Calculated properties

According to AFQMC on cohesion (against r2SCAN), beta-Y2Si2O7 (C2/m, no. 12) has an AFQMC correction to E_coh of 0.05 eV atom⁻¹.
According to AFQMC on cohesion (against r2SCAN+rVV10), Ruddlesden–Popper Ti2Sr3O7 (I4/mmm, no. 139) has an AFQMC correction to E_coh of -0.34 eV atom⁻¹.